{"compound": "Ti4Ru5Si", "space_group": "No. 123", "method": "DFT (r2SCAN)", "B0 [GPa]": 241}
{"compound": "BiMnPtO5", "space_group": "No. 55", "method": "DFT (r2SCAN)", "B0 [GPa]": 136}
{"compound": "RuAuAl2", "space_group": "No. 123", "method": "DFT (r2SCAN)", "B0 [GPa]": 185}
{"compound": "Ba2SnTe5", "space_group": "No. 62", "method": "r2SCAN+rVV10", "B0 [GPa]": 30}
{"compound": "ZrIrSi", "space_group": "No. 189", "method": "DFT (r2SCAN)", "B0 [GPa]": 222}
{"compound": "CaP3", "space_group": "No. 12", "method": "DFT (r2SCAN)", "B0 [GPa]": 56}
{"compound": "SrCuGa2Si", "space_group": "Imm2", "method": "DFT (r2SCAN)", "B0 [GPa]": 73}
{"compound": "TlInCd2F4Cl2", "space_group": "I4mm", "method": "DFT (LDA)", "B0 [GPa]": 55}
{"compound": "BaMgZnGa2", "space_group": "No. 119", "method": "DFT-PBEsol", "B0 [GPa]": 47}
{"compound": "Sc4Ga4Ti7GeNb4Sb4O48", "space_group": "No. 8", "method": "DFT (r2SCAN)", "B0 [GPa]": 200}
{"compound": "BaHf2F10", "space_group": "No. 15", "method": "DFT (r2SCAN)", "B0 [GPa]": 41}
{"compound": "BaHfGe2O7", "space_group": "No. 5", "method": "DFT (r2SCAN)", "B0 [GPa]": 112}
{"compound": "MoF3", "space_group": "R-3c", "method": "r2SCAN+U", "B0 [GPa]": 26}
{"compound": "YNi2P2", "space_group": "No. 139", "method": "DFT (r2SCAN)", "B0 [GPa]": 156}
{"compound": "Cr2CoIr5", "space_group": "No. 38", "method": "DFT (r2SCAN)", "B0 [GPa]": 247}
{"compound": "Mg4Sc4ZnCu", "space_group": "Cmmm", "method": "DFT-PBEsol", "remark": "doubtful: it relaxed to a cell whose proportions differ from the given one's by over 8%", "B0 [GPa]": 55}
{"compound": "Sr2NiHfO6", "space_group": "No. 225", "method": "r2SCAN+U", "B0 [GPa]": 180}
{"compound": "Sc2PdGa2", "space_group": "No. 127", "method": "DFT (r2SCAN)", "B0 [GPa]": 103}
{"compound": "C5H15Cl2NPW", "space_group": "No. 2", "method": "r2SCAN+rVV10", "B0 [GPa]": 12}
{"compound": "La2Ag2Ga3", "space_group": "No. 12", "method": "DFT (r2SCAN)", "B0 [GPa]": 66}
{"compound": "CaTl2I4", "space_group": "No. 12", "method": "DFT (r2SCAN)", "B0 [GPa]": 11}
{"compound": "CaAg2", "space_group": "No. 194", "method": "DFT (r2SCAN)", "B0 [GPa]": 61}
{"compound": "Sn3GeO8", "space_group": "Immm", "method": "DFT (r2SCAN)", "B0 [GPa]": 213}
{"compound": "GaBi", "space_group": "No. 58", "method": "r2SCAN+rVV10", "B0 [GPa]": 34}